- Mg4B6O12S [I-43m]: r2SCAN mean electron mass 0.52 electron masses
- Pb3ZnS4 [P-43m]: HLE16 mean electron mass 0.44 electron masses
- trigonal Cl6 Cs1 Hg1 In1 [#149]: PBEsol mean electron mass 0.64 electron masses
- tetragonal K5 Li1 O2 Po1 [#123]: r2SCAN mean electron mass 0.39 electron masses
- triclinic HgC₁₂N₆H₈Cl₂ [#2]: r2SCAN+rVV10 mean electron mass 3.20 electron masses
- tetragonal B2 Ge1 Mg1 N4 [#121]: r2SCAN (remark: doubtful) mean electron mass 0.59 electron masses
- triclinic La2 Ni1 O8 Pu1 [#2]: r2SCAN+U mean electron mass 1.60 electron masses
- monoclinic Ga1 Mn1 O6 Te1 [#15]: r2SCAN+U mean electron mass 1.20 electron masses
- monoclinic Cl2 F2 In1 Na1 [#13]: r2SCAN mean electron mass 0.57 electron masses
- monoclinic Ga1 Mo1 O5 Sr1 [#15]: r2SCAN+U mean electron mass 2.40 electron masses
- Ca6VN5 [P63/mcm]: r2SCAN mean electron mass 1.00 electron masses
- triclinic C₁₀H₁₄MnN₈O₂ [#2]: r2SCAN+rVV10 mean electron mass 38.00 electron masses
- Mn2O(PO4) [C2/c]: r2SCAN+U mean electron mass 5.80 electron masses
- monoclinic S1 Sb3 Sc1 Te5 [#6]: HSE06+D3(BJ) mean electron mass 0.27 electron masses
- hexagonal cuprous ferrite: r2SCAN+U mean electron mass 3.30 electron masses
- orthorhombic Li1 Np1 O3 Rb1 [#63]: r2SCAN mean electron mass 4.00 electron masses